First-principles data

trigonal BiBaAsO6 (P312) by DFT-r2SCAN -> electron effective mass 0.50 m_e
orthorhombic Ba3GeO (Imma) by r²SCAN+rVV10 -> electron effective mass 0.35 m_e
Rb3TbSc2Se6 (C2/m) by r²SCAN+rVV10 -> electron effective mass 0.66 m_e
triclinic Ga2TeSe2 (P1), (001) in-plane biaxial strain of +1.2% by DFT-r2SCAN -> electron effective mass 0.18 m_e